Task: estimate the r²SCAN+rVV10 result for WSnPtS6 (Cm).
Answer: cell volume (Z = 2) 372.3 Å³ and volume per atom 20.68 Å³

Q: What does DFT (PBEsol) give for ordered Ti0.5Hf0.5 (Pmm2)?
A: The volume of the unit cell (6 atoms) is 114.5 Å³.

Q: What does PBE+U give for K4Mn2O5 (P21/c)?
A: The unit-cell volume is 391.4 Å³ and the number of formula units Z is 2.

Task: estimate the DFT (PBEsol) result for Pb5C3 (Pmm2).
Answer: unit cell volume (8 atoms) 180.1 Å³

Q: What does PBE+D3 give for Hg3STe2 (P3m1)?
A: The cell volume V is 194.1 Å³ and the number of formula units Z is 1.

Q: What does r²SCAN+rVV10 give for MgNi2Bi (P3)?
A: The volume of the conventional unit cell is 554.9 Å³ and the number of formula units Z is 8.

Q: What does r²SCAN+D3(BJ) give for V2SSe2Te (P3m1)?
A: The unit-cell volume is 127.2 Å³, the number of atoms in the cell is 6 and the volume per atom is 21.20 Å³.

Q: What does DFT (r2SCAN) give for Hf5Pt19 (P-62m)?
A: The volume of the conventional unit cell is 384.0 Å³, the number of formula units Z is 1 and the volume per atom is 16.00 Å³.

Q: What does WC give for CsIrS2 (R-3m)?
A: The cell volume V (hexagonal axes, 12 atoms) is 260.3 Å³ and the volume per atom is 21.69 Å³.

Task: estimate the MS1 result for Si2CGe (C2/m) (remark: doubtful: a label or description may not fit the structure that was computed).
Answer: conventional cell volume 130.7 Å³, number of atoms in the cell 8 and volume per atom 16.34 Å³

Task: estimate the r²SCAN50 result for Ba2CPNBr2 (Cm).
Answer: unit-cell volume 425.6 Å³, number of atoms in the cell 14 and volume per atom 30.40 Å³

Task: estimate the DFT (r2SCAN) result for Rb2SeCl2F4 (I4/mmm).
Answer: cell volume V 455.6 Å³, number of atoms in the cell 18 and volume per atom 25.31 Å³

Q: What does DFT (r2SCAN) give for BaCu2GaGe (I-4m2)?
A: The cell volume V is 207.5 Å³ and the number of formula units Z is 2.

Q: What does DFT (PBEsol) give for AgCuHgPbSe4 (I-4)?
A: The unit cell volume is 423.1 Å³ and the number of formula units Z is 2.

Q: What does MACE-MPA-0 (machine-learned potential) give for MgZnO2 (R3m)?
A: The unit-cell volume (hexagonal axes) is 147.6 Å³ and the number of formula units Z is 3.

Task: estimate the PET-OMAD-S (machine-learned potential) result for In4Sb3P (P-43m).
Answer: unit-cell volume 256.5 Å³ and number of formula units Z 1

Q: What does r²SCAN+rVV10 give for Y2Cu3As4 (I4/mmm)?
A: The cell volume (18 atoms) is 337.3 Å³.

Q: What does DFT (r2SCAN) give for RbAgHfSe3 (Cmcm)?
A: The unit-cell volume is 640.1 Å³ and the number of formula units Z is 4.

Q: What does r²SCAN+U+rVV10 give for CoC4O4·4H2O (C2/c)?
A: The cell volume is 761.0 Å³ and the number of formula units Z is 4.

Task: estimate the DFT (r2SCAN) result for MnFeCoP (F-43m).
Answer: cell volume V 169.9 Å³ and number of atoms in the cell 16

Q: What does r²SCAN+rVV10 give for NbWS5 (Pm)?
A: The unit-cell volume is 839.2 Å³ and the number of atoms in the cell is 42.

Task: estimate the DFT (r2SCAN) result for β-magnesium arsenide.
Answer: unit cell volume 105.4 Å³ and number of formula units Z 1

Task: estimate the DFT (r2SCAN) result for CsGeAs3O6 (R3).
Answer: volume of the unit cell (hexagonal axes) 755.0 Å³ and number of formula units Z 3

Q: What does DFT (r2SCAN) give for Mg4TiAg5 (P4/mmm)?
A: The volume of the conventional unit cell (Z = 1) is 177.7 Å³.